DFT results

1. MgSiF₆ (R-3): r2SCAN meta-GGA single-axis rms displacement u_rms (Mg, 298 K) 0.079 angstrom, single-axis rms displacement u_rms (Si, 298 K) 0.071 angstrom, single-axis rms displacement u_rms (F, 298 K) 0.102 angstrom
2. FeV₂O₆ (C2/m): r2SCAN+U total magnetic moment per atom 0.00 μB per atom
3. TiW₅ (Cmmm): r2SCAN meta-GGA V/N 15.8 Å3/atom
4. monoclinic ZrO₂(110) with a tetragonal GeO₂(100) overlayer: r2SCAN+rVV10 ideal work of separation 0.87 J m⁻², smallest cross-interface atomic separation 1.81 angstrom, interfacial dipole energy 1.99 eV
5. BaSrSF₂ (P3m1): r2SCAN+U, at the ground state's structure estimated energy of the trivalent cerium 5d state below the bottom of the conduction band 0.31 eV
6. Ti₂Ni₂Sn (Cmmm): r2SCAN meta-GGA DOS at E_F 0.55 per eV per atom
7. o-Ni₄B₃, (201) slab, non-spin-polarized: DFT (PBEsol) specific surface energy 2.67 J m⁻²
8. La₆CoTe₂ (P-62m): r2SCAN meta-GGA T_CW -7.5 K
9. ThOTe (P4/nmm), evaluated at temperature T = 300 K: r2SCAN+rVV10 phonon thermal conductivity 5.3 W/m·K, lattice thermal conductivity κ_l in the absence of isotopic disorder 5.5 W/m·K, phonon thermal conductivity for a grain size of 100 nm 4.0 W/m·K, lattice thermal diffusivity α_L 3.1 mm²/s, ρc_v 1.74 MJ/(m³ K), C_v-weighted anharmonic phonon linewidth as % of frequency 1.7
10. CaY5Al3 (P63/mcm): r2SCAN meta-GGA total magnetic moment per atom 0.00 μB per atom
11. CuCd₂GaTe₄ (I-4): HSE06 hybrid DFT total magnetic moment per atom 0.00 μB per atom
12. Ag₃Br₂F (Cmc2₁): r2SCAN meta-GGA EFG V_zz (Br) -7.24 ×10²¹ V/m², Br-site field-gradient asymmetry parameter 0.95, magnitude of e²qQ/h at the Br site 54.1 MHz, highest pure quadrupole resonance frequency of bromine 30.8 MHz, EFG V_zz (F) -1.59 ×10²¹ V/m², F-site field-gradient asymmetry parameter 0.13
13. P63/mmc Mg(0001) on Im-3m Fe(110), fit 2: r2SCAN+rVV10 ideal work of separation 2.65 J m⁻², smallest cross-interface atomic separation 2.59 angstrom, contact potential difference (CPD) -1.15 eV
14. SrBe₂H₆ (C2/m): r2SCAN meta-GGA average net Bader charge per Sr atom 1.61 e, average net Bader charge per Be atom 1.64 e, average net Bader charge per H atom -0.81 e
15. MgTiNi₂Bi₂ (I-42d): r2SCAN meta-GGA maximum longitudinal piezoelectric coefficient e_33* 0.32 C/m², largest longitudinal piezoelectric charge coefficient 3.0 pC/N, maximum shear piezoelectric coefficient d 5.3 pC/N, magnitude of d_h 0.0 pC/N, maximum longitudinal piezoelectric voltage coefficient g_33* 10.2 mV m/N, largest squared thickness coupling factor 0.2 %
16. skutterudite SrPt₄Ge₁₂: r2SCAN meta-GGA optical dielectric constant (real part, 633 nm) -0.91, imaginary part of the relative permittivity at 633 nm 12
17. LiInGe2O6 (C2/c): r2SCAN meta-GGA ΔE(VB1–VB2) 0.15 eV
18. Ca₃CoIrO₆ (R-3c), (01-12) slab, terminated by O over Ca and, on the other side, terminated by O over CaCo: r2SCAN meta-GGA mean surface energy γ 1.16 J m⁻², mean direction-averaged surface stress (tensile positive) 1.2 N/m
19. La₂NiGe₃ (Pmm2): r2SCAN meta-GGA DOS at E_F 0.37 per eV per atom
20. ordered Ga₀.₂₅Al₀.₇₅Sb (P-43m), Va_Sb center, at the defect's most favorable μ limit: r2SCAN+rVV10 with HSE06 band edges formation energy E_f of the defect with charge +3 for a Fermi level at the top of the valence band 3.21 eV, formation energy E_f of the defect with charge +2 for a Fermi level at the top of the valence band 3.18 eV, formation energy E_f of the defect with charge +1 for a Fermi level at the top of the valence band 2.90 eV, formation energy E_f of the defect with charge 0 for a Fermi level at the top of the valence band 3.48 eV, formation energy E_f of the defect with charge -1 for a Fermi level at the top of the valence band 3.85 eV, formation energy E_f of the defect with charge -2 for a Fermi level at the top of the valence band 5.12 eV
21. PdCu₂Sn₄ (R-3m): r2SCAN meta-GGA density 8.224 g/cc, average distance from each atom to its closest neighbor 2.675 angstrom, cell length a 4.281 angstrom, lattice parameter c 27.03 angstrom, ⟨d⟩ from the Pd site to its 8 NNs 2.734 angstrom
22. Cs₂PtBr₄ (P4/mmm): r2SCAN+rVV10 elastic constant C11 19.6 GPa, elastic constant C12 3.8 GPa, elastic constant C13 10.0 GPa, elastic constant C33 21.4 GPa, elastic constant C44 9.3 GPa, elastic constant C66 5.6 GPa
23. Ba₃GeCl₂ (Immm): r2SCANh total magnetic moment per atom 0.00 μB per atom
24. Cd₂GeAs₄ (Pnma): r2SCAN meta-GGA square root of the a-axis mean-square displacement of Cd at 298 K 0.134 angstrom, root-mean-square displacement of cadmium atoms along b at 298 K 0.142 angstrom, 298 K rms displacement ⟨u_c²⟩^(1/2) of cadmium atoms 0.117 angstrom, square root of the a-axis mean-square displacement of Ge at 298 K 0.109 angstrom, root-mean-square displacement of germanium atoms along b at 298 K 0.094 angstrom, 298 K rms displacement ⟨u_c²⟩^(1/2) of germanium atoms 0.099 angstrom